DFT results

Calculations on Zn3InAlO6 (space group R3m) (at 600 K) with r2SCAN meta-GGA yield a median group velocity of heat-carrying phonons along the direction of highest thermal conductivity of 2.4 km s⁻¹ and a median τph (heat carriers, highest-κ direction) of 12 ps.
Calculations on Y3ONTe2 (space group Pnma) (at 300 K) with r2SCAN meta-GGA yield a median vg (heat carriers, lowest-κ direction) of 1.6 km s⁻¹ and a median phonon scattering time for heat-carrying modes in the direction of poorest heat conduction of 15 ps.
Calculations on AgS2 (space group C2/m) (at 600 K) with r²SCAN+rVV10 yield a median vg (heat carriers, lowest-κ direction) of 1.2 km s⁻¹ and a median phonon scattering time for heat-carrying modes in the direction of poorest heat conduction of 9.5 ps.
Calculations on BaSi2O5 (barium disilicate) (space group C2/c) (at 300 K) with r2SCAN meta-GGA yield a median speed of heat-carrying phonons of 1.9 km s⁻¹.
Calculations on MoO3 (molybdic anhydride) (space group Pna2_1) (at 300 K) with r2SCAN meta-GGA yield a median group velocity of heat-carrying phonons along the direction of highest thermal conductivity of 2.8 km s⁻¹ and a median τph (heat carriers, highest-κ direction) of 2.3 ps.
Calculations on Bi4SnTe7 (space group P-3m1) (at 300 K) with r²SCAN+rVV10 yield a median group velocity of heat-carrying phonons along the direction of highest thermal conductivity of 0.96 km s⁻¹ and a median τph (heat carriers, highest-κ direction) of 15 ps.
With r²SCAN+rVV10, we obtain for La4N2Te3 (space group C2/m) (at 600 K) a median group velocity of heat-carrying phonons along the direction of highest thermal conductivity of 1.3 km s⁻¹ and a median τph (heat carriers, highest-κ direction) of 3.2 ps.
With r²SCAN+U, we obtain for CaNi3(CO3)4 (space group R32) (at 600 K) a median speed of heat-carrying phonons of 2.9 km s⁻¹.
With r²SCAN+rVV10, we obtain for V4S9Br4 (space group P4/nmm) (at 300 K) a median vg (heat carriers, lowest-κ direction) of 1.1 km s⁻¹ and a median phonon scattering time for heat-carrying modes in the direction of poorest heat conduction of 18 ps.
Calculations on LaAs2P3 (space group P21/m) (at 300 K) with r2SCAN meta-GGA yield a median vg (heat carriers, lowest-κ direction) of 1.0 km s⁻¹ and a median phonon scattering time for heat-carrying modes in the direction of poorest heat conduction of 7.7 ps.
Calculations on PbFCl-type praseodymium oxide chloride (space group P4/nmm) (at 600 K) with r2SCAN meta-GGA yield a median group velocity of heat-carrying phonons along the direction of highest thermal conductivity of 2.1 km s⁻¹ and a median τph (heat carriers, highest-κ direction) of 2.0 ps.
With r²SCAN+rVV10, we obtain for SnI2O6F2 (space group P21) (at 300 K) a median vg (heat carriers, lowest-κ direction) of 1.3 km s⁻¹ and a median phonon scattering time for heat-carrying modes in the direction of poorest heat conduction of 18 ps.
Calculations on RbMgP (space group P4/nmm) (at 600 K) with r²SCAN+rVV10 yield a median vg (heat carriers, lowest-κ direction) of 1.6 km s⁻¹ and a median phonon scattering time for heat-carrying modes in the direction of poorest heat conduction of 12 ps.
Calculations on α-Hf2O(PO4)2 (space group C2/m) (at 300 K) with r2SCAN meta-GGA yield a median group velocity of heat-carrying phonons along the direction of highest thermal conductivity of 2.8 km s⁻¹ and a median τph (heat carriers, highest-κ direction) of 7.5 ps.
With r²SCAN+rVV10, we obtain for YBiOS2 (space group P4/nmm) (at 600 K) a median vg (heat carriers, lowest-κ direction) of 2.1 km s⁻¹ and a median phonon scattering time for heat-carrying modes in the direction of poorest heat conduction of 19 ps.
With r²SCAN+rVV10, we obtain for Bi4MgTe7 (space group P-3m1) (at 300 K) a median vg (heat carriers, lowest-κ direction) of 0.74 km s⁻¹ and a median phonon scattering time for heat-carrying modes in the direction of poorest heat conduction of 68 ps.
With r²SCAN+U, we obtain for U2(C2O4)F6·2H2O (space group C2/c) (at 300 K) a median speed of heat-carrying phonons of 2.6 km s⁻¹.
With r²SCAN+rVV10, we obtain for Pt2IrO6 (space group C2/m) (at 300 K) a median vg (heat carriers, lowest-κ direction) of 1.0 km s⁻¹ and a median phonon scattering time for heat-carrying modes in the direction of poorest heat conduction of 68 ps.
With r2SCAN meta-GGA, we obtain for CuTaS3 (space group Pnma) (at 300 K) a median group velocity of heat-carrying phonons along the direction of highest thermal conductivity of 2.2 km s⁻¹ and a median τph (heat carriers, highest-κ direction) of 32 ps.
With r²SCAN+rVV10, we obtain for BaGeSiS4 (space group P2_1/m) (at 300 K) a median vg (heat carriers, lowest-κ direction) of 1.6 km s⁻¹ and a median phonon scattering time for heat-carrying modes in the direction of poorest heat conduction of 19 ps.
With r2SCAN meta-GGA, we obtain for Sr3P3N7 (space group P2/c) (at 600 K) a median vg (heat carriers, lowest-κ direction) of 2.1 km s⁻¹ and a median phonon scattering time for heat-carrying modes in the direction of poorest heat conduction of 7.8 ps.
With r2SCAN meta-GGA, we obtain for Cu2WO5 (space group C2/m) (at 300 K) a median group velocity of heat-carrying phonons along the direction of highest thermal conductivity of 2.0 km s⁻¹ and a median τph (heat carriers, highest-κ direction) of 3.0 ps.
Calculations on CaNiRuO6 (space group C2) (at 600 K) with r²SCAN+U yield a median group velocity of heat-carrying phonons along the direction of highest thermal conductivity of 2.9 km s⁻¹ and a median τph (heat carriers, highest-κ direction) of 2.3 ps.
With r²SCAN+rVV10, we obtain for BaAgAuGeS4 (space group C2) (at 300 K) a median group velocity of heat-carrying phonons along the direction of highest thermal conductivity of 1.3 km s⁻¹ and a median τph (heat carriers, highest-κ direction) of 10 ps.
With r²SCAN+U, we obtain for AgNiAlF6 (space group P-31c) (at 600 K) a median group velocity of heat-carrying phonons along the direction of highest thermal conductivity of 1.6 km s⁻¹ and a median τph (heat carriers, highest-κ direction) of 1.4 ps.
Calculations on CuSbS3 (space group R-3) (at 300 K) with r²SCAN+rVV10 yield a median vg (heat carriers, lowest-κ direction) of 1.6 km s⁻¹ and a median phonon scattering time for heat-carrying modes in the direction of poorest heat conduction of 50 ps.
Calculations on ω-zirconium (space group P6/mmm) (at 600 K) with r2SCAN meta-GGA yield a median group velocity of heat-carrying phonons along the direction of highest thermal conductivity of 2.3 km s⁻¹ and a median τph (heat carriers, highest-κ direction) of 5.3 ps.
Calculations on Sc4SeS5 (space group C2/m) (at 600 K) with r2SCAN meta-GGA yield a median group velocity of heat-carrying phonons along the direction of highest thermal conductivity of 2.2 km s⁻¹ and a median τph (heat carriers, highest-κ direction) of 3.5 ps.
Calculations on La2Ag2O2TeSe (space group P4mm) (at 300 K) with r2SCAN meta-GGA yield a median vg (heat carriers, lowest-κ direction) of 2.0 km s⁻¹ and a median phonon scattering time for heat-carrying modes in the direction of poorest heat conduction of 13 ps.
Calculations on LaCr4Se8 (space group R-3m) (at 300 K) with r2SCAN meta-GGA yield a median vg (heat carriers, lowest-κ direction) of 1.3 km s⁻¹ and a median phonon scattering time for heat-carrying modes in the direction of poorest heat conduction of 22 ps.
Calculations on AgAuS2 (space group C2/m) (at 300 K) with r²SCAN+rVV10 yield a median group velocity of heat-carrying phonons along the direction of highest thermal conductivity of 1.8 km s⁻¹ and a median τph (heat carriers, highest-κ direction) of 5.3 ps.
With r²SCAN+rVV10, we obtain for Ba2YInSe5 (space group Cmc2_1) (at 300 K) a median group velocity of heat-carrying phonons along the direction of highest thermal conductivity of 1.3 km s⁻¹ and a median τph (heat carriers, highest-κ direction) of 10 ps.